Simulation summary

Calculations on trigonal La₄P₂Cl₃ (P3̄m1, no. 164) with vdW-DF-cx yield a volume of the conventional unit cell of 246.7 Å³ and a number of atoms in the cell of 9.